Simulation summary

Al₆C₃N₂ [R3̄m, #166] was studied in DFT (r2SCAN), where its states at the Fermi level equals 0.050 per eV per atom.
Within DFT (r2SCAN), MgAg4Au [C2/m] is found to have a states at the Fermi level of 0.27 per eV per atom.
Within r2SCAN+rVV10, ZrTiTe₄ [P2/m, #10] is found to have a states at the Fermi level of 0.33 per eV per atom.
Y₆CuS₅ [C2/m, #12] was studied in DFT (r2SCAN), where its states at the Fermi level equals 0.35 per eV per atom.
Fe₁₄RuIr [Cmmm, #65] was studied in DFT (r2SCAN), where its states at the Fermi level equals 0.68 per eV per atom.
Within DFT (r2SCAN), Zr₂Ta₃Si₄ [P2₁/c, #14] is found to have a states at the Fermi level of 0.30 per eV per atom.
Ti5Ru4Ag [P4/mmm] was studied in DFT (r2SCAN), where its states at the Fermi level equals 0.51 per eV per atom.
MgGa₁₄Sn [Amm2, #38] was studied in DFT (r2SCAN), where its states at the Fermi level equals 0.38 per eV per atom.
Ca₂La₄Bi₃N₂ [I4/mmm, #139] was studied in r2SCAN+rVV10, where its states at the Fermi level equals 0.29 per eV per atom.
Sr₂ZnInN [P2₁/m, #11] was studied in r2SCAN+rVV10, where its states at the Fermi level equals 0.33 per eV per atom.
La₂CoIr₃Ge₄ [P4̄m2, #115] was studied in DFT (r2SCAN), where its states at the Fermi level equals 0.55 per eV per atom.
Mn₂FeGe₅ [P4̄n2, #118] was studied in DFT (r2SCAN), where its states at the Fermi level equals 0.031 per eV per atom.